Simulation summary

Mn3Co2NiPb6 in Cmmm | DFT (PBEsol) (remark: another spin order may be lower) | net moment 6.35 μB/formula unit
AgMg₃AlS₅ in #8 | hybrid DFT (HSE06) | net magnetic moment 0.00 μB per formula unit
Ba16Ag15Sb15PH in Amm2 | HSEsol | magnetic moment 0.00 μB/formula unit
Zn₂CrS₄ in #42 | hybrid DFT (HSE06) (remark: another spin order may be lower) | total spin moment per formula unit 2.00 μB
Sc₆IrAl₃ in #11 | DFT (r2SCAN) | total spin moment 0.00 μB/formula unit
Mn₂Co₄GeSb in #166 | DFT (PBEsol) (remark: another spin order may be lower) | total spin moment 10.88 μB per formula unit
K3TlMn2Cl9 in P-3m1 | r2SCAN+U+rVV10 | net magnetic moment per formula unit 0.00 μB
V2RuSi in Ama2 | DFT (r2SCAN) | net moment 0.00 μB/formula unit
NpAu₂Si₂ in #139 | DFT (r2SCAN) | magnetic moment per formula unit 0.00 μB
YRhGaSb₃ in #156 | r2SCAN+rVV10 | total spin moment 0.00 μB per formula unit
Ti₄H in #221 | DFT (r2SCAN) | total magnetic moment 0.00 μB per formula unit
CsLiCaTe₂ in #119 | HSEsol | net magnetic moment 0.00 μB/formula unit
Cu₆ZnGe in #187 | DFT (r2SCAN) | magnetic moment 0.00 μB per formula unit
Cd₃MnS₄ in #38 | DFT (PBE) (remark: another spin order may be lower) | magnetic moment 5.00 μB per formula unit
BaCu2Sn2 in C2/m | DFT (r2SCAN) | net magnetic moment 0.00 μB/formula unit
Lu₂Mg₂NiCuBi₄ in #160 | HSE06+D3 | magnetic moment 0.00 μB/formula unit